compound	symmetry	method	remark	result
Cr₃Si (trichromium silicide)	Fm-3m, no. 225	r2SCAN-L	doubtful; another spin order may be lower	magnetic moment 2.02 μB/formula unit
Cu₂DyLaSi₂	P-3m1, no. 164	hybrid DFT (HSE06)	another spin order may be lower	total spin moment 4.74 μB per formula unit
MnGe	P63/mmc	DFT (r2SCAN)	-	total spin moment per formula unit 3.07 μB
NaOH·H2O	P-1	r2SCAN+rVV10	-	total spin moment per formula unit 0.00 μB
AgHf	P4/nmm, no. 129	DFT (PBEsol)	-	total magnetic moment 0.00 μB per formula unit
Ta₂Te₆Ti	P-31m, no. 162	r2SCAN+rVV10	-	net moment 0.00 μB/formula unit
alpha-molybdenum diboride	P6/mmm, no. 191	DFT (PBEsol)	-	net moment 0.00 μB/formula unit
KBa7Bi4Sc4O24	P-43m	DFT (r2SCAN)	-	total magnetic moment per formula unit 0.00 μ_B
Al₂₃GdGe₆O₄₈	Pm, no. 6	PBE0	the magnetic order is undecided	net magnetic moment 7.00 μB/formula unit
Al₃B₄Be₅	P-43m, no. 215	DFT (PBE)	-	net moment 0.00 μB/formula unit
Ca₂SSe	R-3m, no. 166	r2SCAN+rVV10	-	total magnetic moment per formula unit 0.00 μ_B
Al2GeTe	R-3m	r2SCAN+rVV10	-	total magnetic moment 0.00 μB per formula unit